Th2Ge3Sb (Cmmm) by the Boltzmann equation for a metal (r²SCAN, scaled by Ziman's formula, with PBEsol's spin-orbit correction) -> phonon-limited resistivity at 77 K from the Ziman formula (r2SCAN, including any spin-orbit correction) 5.37 μΩ·cm
BiY₄RbTe₄ (R3m, rhombohedral), spin-orbit: if heavy by the Boltzmann equation for a metal (r²SCAN, scaled by Ziman's formula, with PBEsol's spin-orbit correction) -> phonon-limited resistivity at 77 K from the Ziman formula (r2SCAN, including any spin-orbit correction) 13.54 μΩ·cm